## Ag1 Br6 Co2 Cs1 [C2/c]
r2SCAN+U+rVV10 results
unit cell volume (40 atoms): 1253 Å³

## Ir1 O6 Ru1 Ti1 [P42nm]
r2SCAN meta-GGA results
unit-cell volume (Z = 2): 190.6 Å³
volume per atom: 10.59 Å³

## Co1 Rh1 Si1 Ti1 [Cmmm]
r2SCAN meta-GGA results
volume of the conventional unit cell: 403.3 Å³
number of formula units Z: 8

## Ca1 Cd1 Sn1 [P-62m]
MACE-MPA-0 (machine-learned potential) results
unit-cell volume: 239.8 Å³
number of formula units Z: 3

## Ge3 O4 [Pbam]
DFT (PBEsol) results
unit-cell volume: 180.1 Å³
number of formula units Z: 2

## As2 In4 P1 Sb1 [P-42m]
DFT (PBEsol) results
unit cell volume: 232.3 Å³
number of formula units Z: 1
volume per atom: 29.04 Å³

## body-centered cubic niobium metal
rev-vdW-DF2 results
unit cell volume: 36.17 Å³
number of atoms in the cell: 2

## Au2 Cu1 Sn4 [C2/m]
PET-MAD-S 1.6 (machine-learned potential) results
cell volume V (14 atoms): 317.3 Å³

## Ga2Se5 [I4/m]
r2SCANh results
conventional cell volume (Z = 2): 353.2 Å³

## Ag1 Na3 O2 [Ibam]
MS0 results
cell volume V: 345.0 Å³
number of atoms in the cell: 24

## ordered InAs0.25P0.25Sb0.5 [Cm]
PET-OMat-S (machine-learned potential) results
unit cell volume: 512.9 Å³
number of atoms in the cell: 16

## Cl6 Cs2 Ta1 [I4/mmm]
MS2 results
cell volume: 561.9 Å³
number of formula units Z: 2